{"formula": "CaAl2Si2-type BaMg2As2", "xc": "DFT-PBEsol", "cell volume (5 atoms) [Å³]": 132.1}
{"formula": "C2N2S", "sg": "Cmce", "xc": "rVV10", "cell volume (Z = 8) [Å³]": 769.4}
{"formula": "LaIn3", "sg": "I4/mmm", "xc": "DFT-PBEsol", "cell volume [Å³]": 213.0, "number of formula units Z": 2}
{"formula": "MnAu4Mg3", "sg": "I4/mmm", "xc": "DFT-PBEsol", "cell volume (16 atoms) [Å³]": 268.2, "volume per atom [Å³]": 16.76}
{"formula": "Dy2Fe17N3", "sg": "#166", "xc": "DFT-r2SCAN", "cell volume (hexagonal axes) [Å³]": 820.4, "number of formula units Z": 3}
{"formula": "Li2BaGeSe4", "sg": "#121", "xc": "DFT-HSE06", "cell volume (Z = 2) [Å³]": 412.8}
{"formula": "Sr4Al3GaSi4H4", "sg": "#156", "xc": "PET-OMat-S (machine-learned potential)", "cell volume (16 atoms) [Å³]": 304.9, "volume per atom [Å³]": 19.06}
{"formula": "SnZnS2", "sg": "#187", "xc": "rVV10", "cell volume [Å³]": 223.8, "number of atoms in the cell": 8}
{"formula": "zinc-blende ZnS", "sg": "F-43m", "xc": "MACE-MPA-0 (a learned potential that was trained on PBE), at its own relaxed structure and not DFT's", "cell volume [Å³]": 161.7, "number of formula units Z": 4, "volume per atom [Å³]": 20.21}
{"formula": "SrCrF4", "sg": "#140", "xc": "r2SCAN+U", "cell volume [Å³]": 351.8, "number of atoms in the cell": 24}
{"formula": "Sc2Ni12P7", "sg": "#174", "xc": "DFT-r2SCAN", "cell volume (21 atoms) [Å³]": 246.1}
{"formula": "Co2LiGe", "sg": "Fm-3m", "xc": "WC", "cell volume [Å³]": 171.6, "number of atoms in the cell": 16, "volume per atom [Å³]": 10.73}